First-principles data

Pb4Sn2S3Te3 (space group P3m1, no. 156) by r2SCAN => unit cell volume 357.6 Å³, number of atoms in the cell 12, volume per atom 29.80 Å³
SrAuIn3 (space group Fmm2, no. 42) by PBEsol => volume of the conventional unit cell 514.6 Å³, number of atoms in the cell 20
Ba4Pd8As4BiSb3 (space group Amm2, no. 38) by PET-OMat-S (machine-learned potential) => unit cell volume 951.3 Å³, number of formula units Z 2
MgCdZn2Te4 (space group I-4, no. 82) by PBEsol => volume of the conventional unit cell (16 atoms) 491.3 Å³, volume per atom 30.71 Å³
Sc3Cu4Si4 (space group Immm, no. 71) by r2SCAN => unit-cell volume (Z = 2) 329.0 Å³
zinc carbodiimide (space group I-42d, no. 122) by LDA => unit cell volume (32 atoms) 401.0 Å³
(NO2)(ClF2) (space group P2/m, no. 10) by r2SCAN+D4 => cell volume V (6 atoms) 88.80 Å³
LaCaSi4 (space group P6/mmm, no. 191) by r2SCAN => conventional cell volume (6 atoms) 125.7 Å³
Cu3Ni3P4Cl4 (space group Imm2) by PBE => conventional cell volume 485.1 Å³, number of atoms in the cell 28, volume per atom 17.33 Å³
sodium gadolinium sulfide (space group R-3m, no. 166) by HSE06 => unit-cell volume (hexagonal axes, 12 atoms) 280.6 Å³
Ti12In2SnSi (space group P-6m2, no. 187) by PBEsol => cell volume 269.3 Å³, number of atoms in the cell 16, volume per atom 16.83 Å³
SnSiGe2 (space group Imm2, no. 44) by SevenNet-0 (machine-learned potential) => unit cell volume (16 atoms) 410.4 Å³
InPd (space group P63/mmc, no. 194) by r2SCAN-L => unit cell volume 83.03 Å³, number of atoms in the cell 4
RuPS (space group P21/c) by PBE => unit cell volume 182.3 Å³, number of formula units Z 4, volume per atom 15.19 Å³
Nb5Pt4Au (space group P4/mmm, no. 123) by r2SCAN => unit-cell volume 163.9 Å³, number of atoms in the cell 10
Cu2O (space group Pn-3m) by HSE06 => unit cell volume 78.48 Å³, number of formula units Z 2
WNi4 (space group I4/m, no. 87) by r2SCAN+rVV10 => volume of the unit cell 112.5 Å³, number of atoms in the cell 10
PdCu2H2 (space group I-4m2, no. 119) by r2SCAN => unit cell volume (Z = 2) 92.00 Å³
fcc strontium by optB88-vdW => unit cell volume 208.0 Å³, number of atoms in the cell 4, volume per atom 52.00 Å³
In4SbP3 (space group P-43m) by PBEsol => volume of the conventional unit cell 220.5 Å³, number of formula units Z 1
Lu4Te5S (space group Pm, no. 6) by PET-MAD-S 1.6 (machine-learned potential) => cell volume V 319.4 Å³, number of formula units Z 1
Co2PtCu (space group P4mm) by PET-OMat-S (machine-learned potential) => volume of the unit cell (Z = 1) 49.71 Å³
copper aluminum dioxide (space group R3m, no. 160) by PW91 => unit-cell volume (hexagonal axes) 138.1 Å³, number of formula units Z 3, volume per atom 11.51 Å³
NaBaAs (space group F-43m) by MS2 => conventional cell volume 415.2 Å³, number of formula units Z 4, volume per atom 34.60 Å³